Computed values

We ran r2SCAN+rVV10 on the (100) face of Rb₅GeP₃ (Pnma, No. 62) (top layer Rb, then Rb and P) and found that its out-of-plane displacement of outer rubidium atoms (positive away from the slab centre) is -0.34 Å.

When the (011) surface of Ba3Si4P6 (P21/m) (ending in 2 Ba over Si) is calculated with r2SCAN, the out-of-plane displacement of outer barium atoms (positive away from the slab centre) is -0.65 Å.

When the (110) face of AlNd₂Ge₆ (C2/m, No. 12) (top layer 2 Ge, then Ge) is calculated with r2SCAN, the out-of-plane displacement of outer germanium atoms (positive away from the slab centre) is -0.14 Å.

We ran r2SCAN on the (001) face of GaAu₅Mg (P4/mmm, No. 123) (top layer half a layer of Ga, then 2 Au) and found that its out-of-plane displacement of outer gallium atoms (positive away from the slab centre) is -0.14 Å.

When the (001) surface of Cu2Sb-type MnAlGe (P4/nmm) (ending in Al over Ge) is calculated with r2SCAN, the out-of-plane displacement of outer aluminum atoms (positive away from the slab centre) is 0.14 Å.

When the (110) face of Ta₂Tl₄S₁₁ (P1̄, No. 2) (top layer TlS₃, then Tl) is calculated with r2SCAN+rVV10, the out-of-plane displacement of outer thallium atoms (positive away from the slab centre) is -0.17 Å and the out-of-plane displacement of outer sulfur atoms (positive away from the slab centre) is 0.02 Å.

We ran r2SCAN on the (100) face of silver indium disulfide (AgInS₂) (Pna2₁, No. 33) (top layer AgInS₂, then AgInS₂ and AgInS₂) and found that its out-of-plane displacement of outer indium atoms (positive away from the slab centre) is -0.80 Å and its out-of-plane displacement of outer silver atoms (positive away from the slab centre) is -0.57 Å.

When the (001) face of anti-rutile dititanium nitride (top layer half a layer of Ti₂N, then Ti₂N) is calculated with r2SCAN, the out-of-plane displacement of outer titanium atoms (positive away from the slab centre) is -0.15 Å and the out-of-plane displacement of outer nitrogen atoms (positive away from the slab centre) is -0.07 Å.

We ran r2SCAN on the (110) surface of L12 Fe3Al (Pm-3m) (ending in half a plane of Fe over FeAl) and found that its out-of-plane displacement of outer iron atoms (positive away from the slab centre) is -0.17 Å.

When the (311̄) face of lead fluoride sulfate (Pb₂(SO₄)F₂) (C2/c, No. 15) (top layer PbO₃F, then S) is calculated with r2SCAN, the out-of-plane displacement of outer fluorine atoms (positive away from the slab centre) is -0.17 Å and the out-of-plane displacement of outer lead atoms (positive away from the slab centre) is -0.10 Å.

When the (100) face of Ir₃Ba₂O₁₀ (C2/m, No. 12) (top layer half a layer of O, then O) is calculated with r2SCAN, the out-of-plane displacement of outer oxygen atoms (positive away from the slab centre) is -0.20 Å.

We ran r2SCAN on the (101̄0) face of GaCuZr (P6₃/mmc, No. 194) (top layer CuGa, then 2 Zr) and found that its out-of-plane displacement of outer copper atoms (positive away from the slab centre) is -0.03 Å and its out-of-plane displacement of outer gallium atoms (positive away from the slab centre) is 0.04 Å.

We ran r2SCAN on the (101̄0) face of Cu₂MgLa (P6₃/mmc, No. 194) (top layer half a layer of Mg, then LaCu₂) and found that its out-of-plane displacement of outer magnesium atoms (positive away from the slab centre) is -0.07 Å.

When the (010) face of Fe₂Dy₃Si₃ (Cmcm, No. 63) (top layer 2 Dy, then 2 Si) is calculated with r2SCAN, the out-of-plane displacement of outer dysprosium atoms (positive away from the slab centre) is -0.14 Å.

We ran r2SCAN+U on the (112̄0) face of MnNa₆O₄ (P6₃mc, No. 186) (top layer Na (out of NaO), then O (out of NaO) and Na) and found that its out-of-plane displacement of outer sodium atoms (positive away from the slab centre) is -0.06 Å.

We ran r2SCAN on the (201̄) face of Ga₃IrY₃ (C2/m, No. 12) (top layer Y, then Y and Ga) and found that its out-of-plane displacement of outer yttrium atoms (positive away from the slab centre) is -0.26 Å.

We ran r2SCAN on the (112̄0) face of MoIn₆O₁₂ (R3̄, No. 148) (top layer In, then O, O, In and O) and found that its out-of-plane displacement of outer indium atoms (positive away from the slab centre) is -0.54 Å.

We ran r2SCAN on the (401̄) face of Sn₂Cu₂Eu (C2/m, No. 12) (top layer Cu, then EuSn₂) and found that its out-of-plane displacement of outer copper atoms (positive away from the slab centre) is -0.27 Å.

We ran r2SCAN on the (001) surface of Mg2SnO4 (P4122) (ending in half a plane of Mg over MgSnO4) and found that its out-of-plane displacement of outer magnesium atoms (positive away from the slab centre) is -0.83 Å.

When the (0001) surface of ScFe6Ge4 (R-3m) (ending in half a plane of ScGe2 over 3 Fe) is calculated with r2SCAN, the out-of-plane displacement of outer scandium atoms (positive away from the slab centre) is -0.05 Å.

When the (100) surface of Y2MgCu2 (P4/mbm) (ending in Y over Cu) is calculated with r2SCAN, the out-of-plane displacement of outer yttrium atoms (positive away from the slab centre) is -0.14 Å.

When the (100) face of Ag₂GeTe₂Se (Cmc2₁, No. 36) (top layer Te, then Ag) is calculated with r2SCAN+rVV10, the out-of-plane displacement of outer tellurium atoms (positive away from the slab centre) is 0.04 Å.

When the (100) face of ReEr₂B₆ (Pbam, No. 55) (top layer B, then half a layer of B and Er) is calculated with r2SCAN, the out-of-plane displacement of outer boron atoms (positive away from the slab centre) is -0.33 Å.

We ran r2SCAN on the (312̄) face of Ir₈Fe₃ (C2/m, No. 12) (top layer Ir8Fe3, then Ir8Fe3) and found that its out-of-plane displacement of outer iridium atoms (positive away from the slab centre) is -0.06 Å and its out-of-plane displacement of outer iron atoms (positive away from the slab centre) is -0.02 Å.

We ran r2SCAN+rVV10 on the (101) face of SnY₄Te₃ (I4/mmm, No. 139) (top layer half a layer of YTe, then YTe and YSn) and found that its out-of-plane displacement of outer tellurium atoms (positive away from the slab centre) is 0.17 Å and its out-of-plane displacement of outer yttrium atoms (positive away from the slab centre) is -0.34 Å.

We ran r2SCAN on the (112) face of NiZrP₂ (P4/nmm, No. 129) (top layer P, then Zr) and found that its out-of-plane displacement of outer phosphorus atoms (positive away from the slab centre) is 0.00 Å.

When the (101̄0) face of niobium tin carbide MAX phase (top layer Sn (out of Nb₂Sn), then 2 Nb (out of Nb₂Sn) and 2 C) is calculated with r2SCAN, the out-of-plane displacement of outer tin atoms (positive away from the slab centre) is -0.03 Å.

We ran r2SCAN+rVV10 on the (100) surface of ThBi (Pm-3m) (ending in half a plane of Bi over Th) and found that its out-of-plane displacement of outer bismuth atoms (positive away from the slab centre) is -0.21 Å.

We ran r2SCAN on the (100) surface of ZrTi3Cu2 (P4mm) (ending in half a plane of Ti2Cu over ZrTiCu) and found that its out-of-plane displacement of outer titanium atoms (positive away from the slab centre) is -0.16 Å and its out-of-plane displacement of outer copper atoms (positive away from the slab centre) is -0.24 Å.

When the (001) face of ZrYSb (I4/mmm, No. 139) (top layer Y, then Sb) is calculated with r2SCAN+rVV10, the out-of-plane displacement of outer yttrium atoms (positive away from the slab centre) is -0.18 Å.

When the (201̄) face of potassium orthomolybdate (K₂MoO₄) (C2/m, No. 12) (top layer K, then O) is calculated with r2SCAN, the out-of-plane displacement of outer potassium atoms (positive away from the slab centre) is -0.18 Å.

We ran r2SCAN on the (001) face of stannite-type copper magnesium tin sulfide (top layer half a layer of Cu, then 2 S) and found that its out-of-plane displacement of outer copper atoms (positive away from the slab centre) is -1.04 Å.